Calculated properties

crystal & space group & case & theory & remark & minimum stable charge [e] \\
\hline
wurtzite ZnO & P6$_{3}$mc & Na–S complex (Na$_{\mathrm{Zn}}$–S$_{\mathrm{O}}$) & HSE & shallow levels aren't counted & -1 \\
zincblende ZnSe & - & N–vacancy complex (N$_{\mathrm{Se}}$–V$_{\mathrm{Zn}}$) & HSE & N_Se–v_Zn can rearrange into a lower defect; shallow levels aren't counted & -3 \\
monoclinic ZrO$_{2}$ & P2$_{1}$/c & Ga–N complex (Ga$_{\mathrm{Zr}}$–N$_{\mathrm{O}}$) & HSE & shallow levels aren't counted & -2 \\
alpha-quartz SiO$_{2}$ & - & B–C complex (B$_{\mathrm{Si}}$–C$_{\mathrm{Si}}$) & HSE & shallow levels aren't counted & -1 \\
ordered Hf$_{0.5}$Zr$_{0.5}$O$_{2}$ & Pc & La–W complex (La$_{\mathrm{Zr}}$–W$_{\mathrm{Hf}}$), an ordered alloy & HSE & La_Zr–W_Hf(-7) may not be converged; some electrons of La_Zr–W_Hf(-7) may be the host's own; the host may rearrange around La_Zr–W_Hf(-7); shallow levels aren't counted & -7 \\
zinc-blende GaAs & F-43m & Se on As's site next to a vacancy of As & HSE & Se_As–v_As(-2) can rearrange into a lower defect; Se_As–v_As can rearrange into a lower defect; shallow levels aren't counted & -2 \\